Simulation summary

r2SCAN+U predicts that In₂O₃ (R3̄, No. 148) (NSP calculation) has a density ρ of 7.01 g/cm³. Measurements on In2O3 (cubic, Ia-3) find a density of 7.12 g/cm³.
r2SCAN predicts that Pd₂ZrMg (Fm3̄m, No. 225) (remark: metallic, and in good metals electrons carry most of the heat) has a Pugh ratio (K/G) of 3.28, a P-wave velocity VP of 4.87 km/s, a shear wave velocity of 2.27 km/s, a mean sound speed of 2.55 km/s, a ΘD of 294 K and a minimum lattice thermal conductivity of 0.78 W/(m K).